Computed values

crystal	space group	case	measured	theory	calculated band-gap energy [eV]
Ti2CrN3	#15	-	-	r2SCAN	0.00
K3PdAs	#63	-	-	PBE	0.00
Rb2AuRhBr6	#225	-	-	HSEsol	0.43
cristobalite-type boron arsenate	#82	-	-	PBEsol	4.42
B1 potassium bromide	-	at 3 GPa	KBr (Fm-3m) at ambient pressure: band gap = 7.6 eV	HSE06@PBE	6.01
MgHg2ZnS4	#25	-	-	HSE06@PBE	1.61
Sn2GeSi	#115	+2% uniaxial strain along [001]	-	RPBE	0.00
SnBrF	#63	-	-	HSE06	2.72